Calculated properties

With LDA, we obtain for Co₂CuAl (space group P4/mmm, #123) (remark: another spin order may be lower) a net moment per formula unit of 1.10 μB.